First-principles data

Q: What does r2SCAN+rVV10 give for orthorhombic SrTa2O6(100) covered by tetragonal Hf5Te4(110) (remark: this method failed a lab check: work of separation)?
A: The work per unit area to separate the interface into two free surfaces is 0.83 J m-2.

Q: What does MS2 give for HfSiC2 [P63mc]?
A: The mh* (harmonic average over directions) is 0.455 m_0.

Q: What does HSE06 with spin–orbit coupling give for p-type transport in orthorhombic TaAgO3?
A: The thermopower at 600 K for a doping level of 1e+18 cm⁻³ is 839 μV/K, the thermopower at 600 K for a doping level of 1e+19 cm⁻³ is 640 μV/K, the thermopower at 600 K for a doping level of 1e+20 cm⁻³ is 444 μV/K and the thermopower at 600 K for a doping level of 1e+21 cm⁻³ is 255 μV/K.

Task: estimate the r2SCAN meta-GGA result for FeCaSb2 [P4/nmm] (at 1 GPa).
Answer: electronic density of states near the Fermi level (within about 0.2 eV) 0.444 states/eV per atom and largest on-site spin moment 2.878 μB

Task: estimate the r2SCAN meta-GGA result for PtMg5 [P-62m].
Answer: C11 87.2 GPa, C12 55.5 GPa, C13 39.5 GPa, C33 135 GPa and C44 34.2 GPa

Task: estimate the r2SCAN meta-GGA result for Zr3GeO8 [I-42m] (remark: signs depend on the cell's orientation).
Answer: lattice contribution to the linear electro-optic coefficient r41 -1.94 pm/V and lattice contribution to the linear electro-optic coefficient r63 -0.91 pm/V

Q: What does r2SCAN+U and HSE06 give for MoMnMg2O6 [P1] (remark: signs depend on the cell's orientation)?
A: The e21 component of the piezoelectric stress tensor is 0.05 C m⁻², the e22 component of the piezoelectric stress tensor is 0.08 C m⁻², the e23 component of the piezoelectric stress tensor is -0.10 C m⁻², the e24 component of the piezoelectric stress tensor is 0.49 C m⁻², the e25 component of the piezoelectric stress tensor is -0.28 C m⁻² and the e26 component of the piezoelectric stress tensor is -0.12 C m⁻².

Q: What does r2SCAN meta-GGA give for Al6GaCuLa2 [P4mm]?
A: The volume is 20.1 A^3/atom.

Task: estimate the HSE06 hybrid DFT result for a disordered solid solution of ZnSn0.125Si0.875As2 [I-42d].
Answer: calculated E_gap with SO coupling 1.66 eV

Q: What does r2SCAN+rVV10 give for SmNaTe2 [R-3m]?
A: The formation enthalpy is -1.58 eV atom⁻¹.

Task: estimate the r2SCAN+U result for MnSc2O4 [Fd-3m].
Answer: C11 224 GPa, C12 124 GPa and C44 84.1 GPa

Q: What does r2SCAN+U give for Fe2Ba2O5 [Imma]?
A: The DOS effective mass md* of the conduction band is 2.8 m_0, the effective density of states at the conduction band edge at 300 K is 1.2e+20 cm⁻³, the gap to the next-higher conduction band in the same spin channel is 0.04 eV, the hole effective mass is 0.86 m_0, the valence-band density-of-states effective mass is 1.9 m_0 and the hole effective density of states (Nv) at 300 K is 6.6e+19 cm⁻³.

Task: estimate the r2SCAN+rVV10 with HSE06 band edges result for an iron interstitial in 2H-WSe2.
Answer: PL band width W(300 K) for hole capture by the 0 state 0.24 eV

Task: estimate the r2SCAN meta-GGA result for InZnMg2 [P4/mmm].
Answer: Im ε_inter at ħω = 3 eV 6.2 and Im ε_inter at ħω = 5 eV 1.2

Q: What does r2SCAN+rVV10 give for cubic AlSb(110) covered by monoclinic Y2Si2O7(110)?
A: The work per unit area to separate the interface into two free surfaces is 0.748 J m-2, the minimum interfacial distance is 1.80 Å and the interfacial dipole energy is -1.72 eV.

Task: estimate the HSEsol result for NiTa4 [I4/m].
Answer: volume 16.3 A^3/atom